Calculations on tetragonal SrScIn<sub>2</sub> [P4/mmm] with r²SCAN yield a mean atomic volume of 27.3 Å3/atom.
With r²SCAN, we obtain for monoclinic V<sub>6</sub>Cr<sub>3</sub>Mn [P2<sub>1</sub>/m] a closest V–Mn contact distance of 2.49 Å, a closest V–Cr contact distance of 2.50 Å and a V–V nearest-neighbor distance of 2.52 Å.
Calculations on the orthorhombic Ba<sub>2</sub>CdP<sub>2</sub>(100) surface [Cmc2<sub>1</sub>] (film 8.9 angstroms in thickness) with r²SCAN yield a CBM depth below vacuum of 2.33 eV.
With r2SCAN+U, we obtain for orthorhombic La<sub>2</sub>CoO<sub>4</sub> a magnetic moment of 0.00 μ_B/atom.
With PET-OMat-S (machine-learned potential), we obtain for Co2PdNi2 [C2/m] a VRH shear modulus G of 81.44 GPa, a VRH-averaged elastic modulus E of 212.1 GPa, a ν (Hill average) of 0.302, an isotropic aggregate V<sub>P</sub> of 5.466 km/s, a v<sub>t</sub> (polycrystal) of 2.911 km/s and a Debye temperature from elastic constants of 425.2 K.
With r2SCAN+U, we obtain for rhombohedral LiMg<sub>7</sub>Ti<sub>8</sub>O<sub>24</sub> [R3] (remark: the magnetic order is undecided) a maximum local magnetic moment of 0.07 μ_B, a net magnetization of 0.03 T, a magnitude of the spin polarisation of the Fermi-level density of states of 81 % and an energy gain of the FM state over the most stable alternative spin configuration of 3 meV per magnetic atom.
With r²SCAN, we obtain for monoclinic Ag<sub>2</sub>Au<sub>5</sub>Zn<sub>3</sub> [C2/c] a mean atomic volume of 16.6 Å3/atom.
With r2SCAN with spin–orbit coupling, we obtain for cubic Fr<sub>2</sub>AgBiI<sub>6</sub> [Fm-3m] a spin-splitting energy ΔE (VB) of 0.00 meV, a valence-band spin-splitting constant of 0.00 eV Å, a conduction-band spin splitting of 0.00 meV and a spin-splitting parameter α of the conduction band of 0.00 eV Å.
With PET-OMat-S (machine-learned potential), we obtain for tetragonal AgPtCuAl<sub>5</sub> [P4mm] a mean atomic volume of 15.3 Å3/atom.
With r²SCAN, we obtain for tetragonal La<sub>2</sub>Cu<sub>2</sub>In [P4/mbm] a (ρλ)_max (worst transport axis) of 21.9 ×10⁻¹⁶ Ω m².
With PBEsol+DMFT at 600 K, paramagnetic, we obtain for rhombohedral Cu<sub>4</sub>PdAl<sub>5</sub>O<sub>10</sub> [R-3m] a mass renormalisation factor within DMFT of 1.08, a DMFT Sommerfeld coefficient C<sub>el</sub>/T per formula unit of 25.1 mJ/(mol K²), a max. local √⟨m_z²⟩ (DMFT) of 0.71 μ_B, a DMFT long-time local moment along one axis in the paramagnetic state, maximum over sites of 0.22 μ_B and an E<sub>g</sub> (DMFT, paramagnetic) of 0.0 eV.
Calculations on rhombohedral Na<sub>2</sub>ZrI<sub>6</sub> [R-3] with r2SCAN+rVV10 yield an average Bader charge of Na of 0.86 e, an average Bader charge of Zr of 2.06 e and an average Bader charge of I of -0.63 e.